First-principles data

Task: estimate the DFT-r2SCAN result for LiSr2TcO6 (space group P21/c).
Answer: volume 12.1 Å³ per atom

Task: estimate the r²SCAN+U result for Mg3Mo3O8 (space group P21).
Answer: volume 11.6 Å³ per atom

Q: What does DFT-r2SCAN give for BaSr(O2)2 (space group C2/m)?
A: The volume is 15.6 Å³ per atom.

Task: estimate the PET-OMat-S (machine-learned potential) result for SrCaMgS3 (space group C2/c).
Answer: volume 23.1 Å³ per atom

Task: estimate the WC result for LiCaYF6 (space group P3).
Answer: volume 11.3 Å³ per atom

Q: What does DFT-r2SCAN give for Ca4Ga2N (space group I41/amd)?
A: The volume is 23.0 Å³ per atom.

Task: estimate the DFT-r2SCAN result for NpTa4O12 (space group I4/mmm).
Answer: volume 13.7 Å³ per atom

Task: estimate the r²SCAN+rVV10 result for Ag2MgGeO4 (space group I-4).
Answer: volume 13.6 Å³ per atom